Computed values

Within r2SCAN+rVV10, C6H10FNO4 in P-1 is found to have an effective hole mass along a direction 6° from the a axis of 8.8 m₀, a hole effective mass along a direction 26° from [01−1] of 28 m₀ and a hole effective mass along a direction 14° from [011] of 43 m₀.
Na2CaRuCl8 in P2/m was studied in r2SCAN+rVV10, where its mh* along a equals 16 m₀.
C30H26N12S2 in P-1 was studied in r2SCAN+rVV10, where its effective hole mass along a direction 10° from the a axis equals 3.1 m₀ and its effective hole mass along a direction tilted 2° from the c axis equals 22 m₀.
CmNbO4 in P2/c was studied in r²SCAN, where its hole effective mass at 11° from the normal to the ab plane equals 6.0 m₀, its effective hole mass along a direction 11° from the a axis equals 9.7 m₀ and its b-axis hole mass mh,b equals 11 m₀.
Within r2SCAN+rVV10, C11H10ClCuN3O2 in P-1 is found to have a hole effective mass at 19° from the b axis of 7.7 m₀, an effective hole mass along a direction tilted 20° from the normal to the b–c plane of 9.8 m₀ and a hole effective mass at 4° from the normal to the ab plane of 13 m₀.
Mg3SeS2 in Immm was studied in r²SCAN, where its mh* along a equals 0.29 m₀ and its b-axis hole mass mh,b equals 1.6 m₀.
Within r2SCAN+rVV10, PbCu2(AsO4)(OH)3·2H2O in P21/c is found to have a hole effective mass along a direction 26° from [10−1] of 16 m₀.
SrVO6P in P21/c was studied in r²SCAN, where its effective hole mass along a direction tilted 39° from the c axis equals 2.9 m₀, its effective hole mass along a direction tilted 39° from the normal to the b–c plane equals 6.5 m₀ and its b-axis hole mass mh,b equals 8.9 m₀.
Within r²SCAN, Ag2RaSiS4 in I222 is found to have a mh* along a of 0.46 m₀, a b-axis hole mass mh,b of 0.47 m₀ and a c-axis hole effective mass of 0.61 m₀.
Dy2PmK3Se6 in C2/m was studied in r2SCAN+rVV10, where its mh* along a equals 0.51 m₀, its b-axis hole mass mh,b equals 0.51 m₀ and its hole effective mass mh* normal to the (001) plane equals 2.9 m₀.
Within r²SCAN, PuNa5O5 in C2/m is found to have an effective hole mass along a direction tilted 12° from the c axis of 25 m₀ and a b-axis hole mass mh,b of 35 m₀.
CeHf7O16 in P1 was studied in r²SCAN, where its hole effective mass at 3° from the normal to the ab plane equals 1.4 m₀, its hole effective mass at 15° from the b axis equals 3.7 m₀ and its effective hole mass along a direction 15° from the a axis equals 6.9 m₀.
Cd2CaCs3F9 in P-3m1 was studied in r²SCAN, where its hole effective mass in the ab plane equals 2.6 m₀ and its c-axis hole effective mass equals 3.2 m₀.
Within r2SCAN+rVV10, Tl2TaRb5As4 in Pnma is found to have a b-axis hole mass mh,b of 1.4 m₀, a mh* along a of 3.8 m₀ and a c-axis hole effective mass of 23 m₀.
Within r2SCAN+rVV10, Sn(SO4)2·2H2O in P21/c is found to have a b-axis hole mass mh,b of 4.5 m₀, a hole effective mass at 16° from the normal to the ab plane of 7.2 m₀ and an effective hole mass along a direction 16° from the a axis of 22 m₀.
TiKCs2Br6 in Immm was studied in r2SCAN+U+rVV10, where its c-axis hole effective mass equals 4.1 m₀, its mh* along a equals 4.5 m₀ and its b-axis hole mass mh,b equals 8.3 m₀.